Calculated properties

Formula	Symmetry	System	Theory	Remark	Result	experiment
ZrAu$_3$Zn$_2$	P$\bar{3}$m1	-	r2SCAN meta-GGA	-	ħω_p (intraband, unscreened) 4.18 eV; lowest principal unscreened plasma frequency 3.71 eV; lowest-energy plasmon 12.21 eV; plasmonic quality factor −ε$_1$/ε$_2$ at 633 nm 0.29; α$_s$ (opaque sample) 35 %; T$_{lum}$ (film thickness 10 nm) 25 %	-
WTe$_2$	Pnma	-	r²SCAN+D4	-	crystal density 9.15 g/cc; total density of states (TDOS) at E$_F$ 0.13 per eV per atom	WTe2 (orthorhombic, Pmn21): density = 9.49 g/cm³
La$_5$InSe$_8$	I$\bar{4}$	-	r²SCAN and r²SCAN+rVV10	-	static dielectric constant 25.0	-
Zr$_2$PdP$_3$	P$\bar{4}$m2	-	r2SCAN meta-GGA	-	lowest ω$_{opt}$(Γ) (< 0 if imaginary) 67.18 cm^-1	-
Ba$_2$SnVO$_6$	I4/mmm	-	r²SCAN+U	-	V/N 13.3 Å³ per atom	-
amorphous Si57C25H9O9 at 2.462 g/cm³	-	-	r²SCAN+rVV10	a learned potential made the glass	E 150 GPa; average bond distance 2.023 angstrom; per-atom formation energy -0.165 eV atom⁻¹; pressure -2.7 GPa	-
BaLaCuTe$_2$Se	Cmcm	-	r²SCAN+rVV10	-	energy above the ground-state hull 7 meV/atom; cohesive energy of the solid 4.69 eV atom⁻¹; crystal density 6.08 g/cc; formation energy with SOC -1.639 eV atom⁻¹	-
Ba2Ge2Te5	Pna21	(010) surface, ending in Te over Ge, Te, Ba, Ba and Te	r²SCAN+rVV10	-	outward displacement of the outermost Te atoms relative to the slab centre -0.01 angstrom	-
Zr$_2$CoSi$_2$	C2/m	-	r²SCAN+rVV10	-	crystal density 6.22 g/cc; decomposition energy ΔE$_d$ (compound minus competing phases) -6 meV/atom; cohesive energy of the solid 6.23 eV atom⁻¹; total density of states (TDOS) at E$_F$ 0.37 per eV per atom	-
GaCl$_3$	C2/m	-	RPBE	it relaxed far from the starting structure	lattice parameter along the a axis 12.765 angstrom; unit cell dimension b 9.131 angstrom; c 7.883 angstrom; beta 126.24 deg	-
chalcopyrite ZnSnN$_2$	-	Sn vacancy defect (Vac$_\text{Sn}$)	HSE06 hybrid DFT	-	(2+/+) thermodynamic transition level above the valence band edge 1.14 eV; (2+/+) thermodynamic transition level below the conduction band edge 0.03 eV; (+/0) thermodynamic transition level above the valence band edge 1.17 eV; (+/0) thermodynamic transition level below the conduction band edge 0.00 eV	-
ZnInAsTe	Pmn2$_1$	-	r2SCAN meta-GGA	-	ΔE$_f$ -0.47 eV atom⁻¹	-
CsTiCl$_3$	C2/m	-	HSE06 hybrid DFT	-	calculated E$_g$ 2.48 eV	-
ordered Sn$_{0.5}$Ge$_{0.5}$Se$_{0.5}$Te$_{0.5}$	R3m	at 1.5 gigapascals	r2SCAN meta-GGA	-	lowest ω$_{opt}$(Γ) (< 0 if imaginary) 65.33 cm^-1; lattice thermal conductivity at 300 K, averaged over x, y and z 2.216 W/m-K; phonon thermal conductivity κ$_{ph}$ in the plane normal to c at 300 K 2.598 W/m-K; lattice thermal conductivity in the c direction at 300 K 1.454 W/m-K; Tr(κ$_L$)/3 at 300 K with zero isotopic mass variance 2.252 W/m-K	-
Sr2.2Ba0.8V2O8	R-3m	random alloy	r2SCAN meta-GGA	The cell didn't keep the structure that is given, since the atoms of one kind of site moved 0.18 Å together, so its values are those of a distorted form	mean bond length d$_{av}$(Sr–O) 2.74 angstrom; mean bond length d$_{av}$(Ba–O) 2.82 angstrom	-
CaBiOsO6	P-31c	-	r2SCAN meta-GGA	-	D(E$_F$) 0.37 per eV per atom	-
Sr$_2$PtZn$_7$	P$\bar{4}$m2	-	r2SCAN meta-GGA	-	R(450 nm) 60 %; R(550 nm) 72 %; R(633 nm) 75 %; R(650 nm) 76 %	-
MnNb$_2$S$_6$	C2/m	calculated at 300 K	r²SCAN+rVV10	-	lattice contribution to the thermal conductivity 17 W/m-K; κ$_L$ (isotopically pure) 17 W/m-K; κ$_{lat}$ (grain size 100 nm) 9.0 W/m-K; lattice thermal diffusivity 9.1 mm²/s; C$_V$ 1.86 MJ/(m³ K); C$_v$-weighted anharmonic phonon linewidth as % of frequency 0.86	-
Pt$_2$PdZn$_4$	I4/mmm	Cd substitutional on Zn (Cd$_\text{Zn}$), 1/16 substitution	optPBE-vdW	-	density of states within about 0.4 eV of the Fermi energy 0.288 states/eV per atom	-
TlAc$_2$CoO$_6$	P4mm	-	r²SCAN+U	-	V/N 15.4 Å³ per atom	-
Fm-3m SrO(100) on Fd-3m MgIn2S4(100)	-	-	r²SCAN+rVV10	-	work per unit area to separate the interface into two free surfaces 0.59 J/m²; shortest interatomic distance across the interface 2.11 angstrom; interfacial dipole shift -2.60 eV	-
BaSr$_5$Te$_6$	C2/m	-	HSE06 hybrid DFT	-	calculated smallest valence-to-conduction band separation at the same k-point 2.97 eV; calculated E$_g$^SOC 2.11 eV; calculated direct band gap with SOC 2.78 eV	-
ilmenite-type ZnSiO$_3$	R$\bar{3}$	Na interstitial (Na$_\text{i}$)	the study of a defect (r²SCAN, against HSE06's band edges, with one trapped carrier's self-interaction removed)	-	defect formation energy E$_f$ (E$_F$ at midgap, most favorable chemical potentials) 1.85 eV; Na_i formation energy (E$_F$ at midgap, elemental Na reference) 0.27 eV	-
AuGaSe$_2$	I$\bar{4}$2m	-	DFT (PBEsol)	-	mean clamped-ion dielectric constant 8.291; mean long-wavelength refractive index 2.879	-